{"formula": "In₂Al₂AsBi₃", "sg": "P4̄m2", "xc": "GGA-PBEsol", "lowest Γ-point phonon frequency excluding acoustic modes (imaginary reported as negative) [cm⁻¹]": 19.45, "α_V/3 (300 K) [ppm/°C]": 3.296, "Grüneisen constant γ at 300 K": 0.353, "isobaric heat capacity at 300 K [J/(mol K)]": 190.16, "entropy at 298.15 K [J/(mol K)]": 343.04}
{"formula": "Ga₂S₂Te", "sg": "I4₁md", "xc": "r²SCAN", "lowest Γ-point phonon frequency excluding acoustic modes (imaginary reported as negative) [cm⁻¹]": 53.54, "α_V/3 (300 K) [ppm/°C]": 8.844, "Grüneisen constant γ at 300 K": 0.562, "isobaric heat capacity at 300 K [J/(mol K)]": 114.15, "entropy at 298.15 K [J/(mol K)]": 165.50}
{"formula": "Al₄PAs₂Sb", "sg": "P4̄2m", "xc": "r²SCAN", "lowest Γ-point phonon frequency excluding acoustic modes (imaginary reported as negative) [cm⁻¹]": 92.96, "α_V/3 (300 K) [ppm/°C]": 4.023, "Grüneisen constant γ at 300 K": 0.577, "isobaric heat capacity at 300 K [J/(mol K)]": 175.28, "entropy at 298.15 K [J/(mol K)]": 212.96}
{"formula": "Zr2C", "sg": "R-3m", "xc": "GGA-PBEsol", "lowest Γ-point phonon frequency excluding acoustic modes (imaginary reported as negative) [cm⁻¹]": 188.4, "α_V/3 (300 K) [ppm/°C]": 4.909, "Grüneisen constant γ at 300 K": 0.898, "isobaric heat capacity at 300 K [J/(mol K)]": 62.52, "entropy at 298.15 K [J/(mol K)]": 68.43}
{"formula": "baddeleyite-type NbNO", "sg": "P2₁/c", "xc": "GGA-PBEsol", "lowest Γ-point phonon frequency excluding acoustic modes (imaginary reported as negative) [cm⁻¹]": 155.9, "α_V/3 (300 K) [ppm/°C]": 4.713, "Grüneisen constant γ at 300 K": 1.345, "isobaric heat capacity at 300 K [J/(mol K)]": 53.43, "entropy at 298.15 K [J/(mol K)]": 43.95}
{"formula": "VWNbRu", "sg": "F4̄3m", "xc": "r²SCAN", "lowest Γ-point phonon frequency excluding acoustic modes (imaginary reported as negative) [cm⁻¹]": 165.0, "α_V/3 (300 K) [ppm/°C]": 6.157, "Grüneisen constant γ at 300 K": 1.814, "isobaric heat capacity at 300 K [J/(mol K)]": 95.36, "entropy at 298.15 K [J/(mol K)]": 119.56}
{"formula": "V₃Ag", "sg": "Cmmm", "xc": "PET-OMAD-S (machine-learned potential)", "lowest Γ-point phonon frequency excluding acoustic modes (imaginary reported as negative) [cm⁻¹]": 40.11, "α_V/3 (300 K) [ppm/°C]": 10.26, "Grüneisen constant γ at 300 K": 1.764, "isobaric heat capacity at 300 K [J/(mol K)]": 94.84, "entropy at 298.15 K [J/(mol K)]": 128.32}
{"formula": "K₂AuSb", "sg": "Cmcm", "xc": "PET-OMAD-S (machine-learned potential)", "lowest Γ-point phonon frequency excluding acoustic modes (imaginary reported as negative) [cm⁻¹]": 26.85, "α_V/3 (300 K) [ppm/°C]": 47.02, "Grüneisen constant γ at 300 K": 1.833, "isobaric heat capacity at 300 K [J/(mol K)]": 105.60, "entropy at 298.15 K [J/(mol K)]": 202.76}